Simulation summary

- sodium orthotitanate in Cmcm: r2SCAN+rVV10 magnetic moment 0.00 μB per formula unit
- Zr3TaCo8 in R3m: r2SCAN magnetic moment 9.08 μB per formula unit
- Cu₃Mg₁₆O₁₉ in R3̄: r2SCAN+U magnetic moment 0.00 μB per formula unit
- RbTcI6 in C2/m: r2SCAN+rVV10 magnetic moment 2.73 μB per formula unit
- Ba₂SrFe₂PbO₉ in P3̄m1: r2SCAN (remark: another spin order may be lower) magnetic moment 8.00 μB per formula unit
- Ce₂CoSe₄ in Pc: r2SCAN magnetic moment 0.00 μB per formula unit
- Li₂H in P3̄m1: optB86b-vdW magnetic moment 0.00 μB per formula unit
- BaBeCl₄ in I4₁/a: r2SCAN+rVV10 magnetic moment 0.00 μB per formula unit
- Hf₅Co₄Ge in P4/mmm: PBEsol (remark: doubtful; another spin order may be lower) magnetic moment 1.52 μB per formula unit
- Ta₂CrN₃ in P6̄: PBEsol (remark: another spin order may be lower) magnetic moment 1.17 μB per formula unit
- Rh₂Se₃ in Pbcn: r2SCAN magnetic moment 0.00 μB per formula unit
- Cs₄SnSiP₄ in P4̄2m: r2SCAN+rVV10 magnetic moment 0.00 μB per formula unit
- MoPt₁₂Cu₃ in P4/mmm: r2SCAN magnetic moment 0.30 μB per formula unit
- Ba3Nb6Si4O26 in P31m: r2SCAN magnetic moment 0.00 μB per formula unit
- RbCrP₂SeS₆ in C2: r2SCAN+rVV10 magnetic moment 0.00 μB per formula unit
- Hf3MoRe5 in P-3m1: r2SCAN magnetic moment 0.00 μB per formula unit
- Ba3WO6 in I4/m: r2SCAN+U magnetic moment 0.00 μB per formula unit
- Zn₂SeS in I4̄2d: HSE06 magnetic moment 0.00 μB per formula unit
- Cr₂O₅·H₂O in P1: r2SCAN magnetic moment 0.00 μB per formula unit
- Mn₂CoWO₆ in R3: PBE+U (remark: other calculations of this phase find no net moment) magnetic moment 7.0 μB per formula unit
- Cs₄RuO₄ in I4/m: r2SCAN+D3(BJ) (remark: not the ground state) magnetic moment 2.00 μB per formula unit
- Ag4Zn7Al4SnTe16 in P-4: HSEsol magnetic moment 0.00 μB per formula unit
- La₂AlSi in Amm2: PBEsol magnetic moment 0.00 μB per formula unit
- AgCo₄MnTe₈ in F4̄3m: sX-LDA (remark: another spin order may be lower) magnetic moment 5.09 μB per formula unit
- WCo₇ in I4/mmm: LDA+SOC (remark: another spin order may be lower) magnetic moment 6.37 μB per formula unit
- Sc2InN in P63/mmc: r2SCAN magnetic moment 0.00 μB per formula unit
- GdPtIn₂ in Cmcm: r2SCAN (remark: the magnetic order is undecided) magnetic moment 7.29 μB per formula unit
- ZrOS in P213: r2SCAN magnetic moment 0.00 μB per formula unit
- Cu6Zn7Al4Se16 in P1: r2SCAN magnetic moment 0.00 μB per formula unit
- V2Mo2C3 in C2/m: r2SCAN magnetic moment 0.00 μB per formula unit
- Rh₂PtGa₃ in P3̄m1: r2SCAN magnetic moment 0.37 μB per formula unit
- MgNi₂Sb in Fm3̄m: PBEsol magnetic moment 0.00 μB per formula unit